Simulation summary

Crystal & Symmetry & Method & Longitudinal piezoelectric e constant maximised over direction [C/m2] & Maximum longitudinal piezoelectric strain constant [pC/N] & Highest piezoelectric d constant for shear deformation [pC/N] & Magnitude of the piezoelectric charge constant under hydrostatic pressure [pC/N] & Effective g$_{33}$ along the optimum direction [mV m/N] & Maximum thickness-mode electromechanical coupling coefficient k_t² [%] \\
\hline
NaSi2O4(OH)·H2O & Fdd2 & r2SCAN & 0.23 & 2.9 & 2.9 & 3.3 & 68.1 & 1.5 \\
ZnBeSe2 & P-4m2 & r2SCAN & 0.12 & 1.1 & 2.2 & 0.0 & 15.0 & 0.1 \\
defect stannite In$_{2}$ZnSe$_{4}$ & - & r²SCAN+rVV10 and r²SCAN & 0.26 & 4.5 & 8.0 & 0.0 & 47.8 & 1.0 \\
γ-TeO2 & P212121 & r2SCAN & 0.15 & 1.9 & 12.6 & 0.0 & 14.6 & 0.3 \\